DFT results

Q: What does LDA give for Cd₅HgS₅Se (#157)?
A: The energy of formation is -0.7 eV per atom.

Q: What does PBE give for GdMgAu₂ (#225)?
A: The density is 11.13 g/cm³, the energy above competing phases is -21 meV/atom, the cohesive energy is 3.58 eV/atom and the states at Fermi level is 0.60 per eV per atom.

Task: estimate the PBEsol result for substitutional Co on the Li site (site 1 of 2) in Li₂TaNbO₆ (#146) (sublattice concentration 1/8).
Answer: net spin moment of the cell 2 μB and largest spin moment on one atom 1.950 μB

Task: estimate the HSE06 result for InGa₂Al₂Sb₅ (#5).
Answer: theoretical least direct gap 1.23 eV

Task: estimate the r²SCAN result for CsKLa₂O₄ (#6).
Answer: static permittivity 20

Task: estimate the PBEsol result for Au₄PbSiP₂Sb₂ (#38) (remark: doubtful: the cell and its end members may not have kept one structure).
Answer: energy of mixing from Au2PbPSb and Au2SiPSb in the Amm2 structure 42.24 meV/atom

Task: estimate the HSE06 result for LiLa(CN₂)₂ (#11).
Answer: theoretical least direct gap 4.37 eV

Task: estimate the PBEsol result for lithium tetrafluoroaluminate (#14).
Answer: electronic permittivity 2.05, lowest optical vibration at Γ 87 cm⁻¹, highest vibration at Γ, with the longitudinal shift 800 cm⁻¹ and polar coupling factor 1/ε∞ − 1/ε0 0.344